crystal; symmetry; theory; result
Cs3VBr6; R-3c, rhombohedral; r²SCAN+U+rVV10; "minimum V–Br interatomic distance 2.57 Å; minimum Cs–Br interatomic distance 3.57 Å"
InZrTe2; R3m, rhombohedral; r²SCAN+rVV10; "minimum Zr–Te interatomic distance 2.91 Å; minimum In–Te interatomic distance 3.32 Å"
Li2CuBr3; Imm2, orthorhombic; DFT (r2SCAN); "minimum Cu–Br interatomic distance 2.46 Å; minimum Li–Br interatomic distance 2.52 Å"
AgCu2F6; C2/m, monoclinic; DFT (r2SCAN); "minimum Cu–F interatomic distance 1.91 Å; minimum Ag–F interatomic distance 2.26 Å"